SnZnCu2Se3S (Cm)
functional: r2SCAN + spin-orbit coupling
remark: The undoped crystal's own electrons and holes change the coefficient by 10 μV/K or more up to 10¹⁹ per cm³ at 300 K, up to 10²⁰ at 600 K and up to 10²⁰ at 900 K, and the second set's often at heavier doping and lower temperature too. Those values, of which some even have their sign reversed, hang on the gap, and on giving electrons and holes the same relaxation time. r2SCAN usually makes a gap too narrow. HSE06 gives these bands a gap of 0.68 eV
undoped conductivity σ divided by scattering time τ at 300 K: 0.37 ×10¹⁸ per Ω m s
undoped conductivity σ divided by scattering time τ at 600 K: 1.3 ×10¹⁸ per Ω m s
undoped conductivity σ divided by scattering time τ at 900 K: 3.1 ×10¹⁸ per Ω m s